First-principles data

CClSb [I4mm] by HSE06+D3 => unit cell volume (6 atoms) 250.9 Å³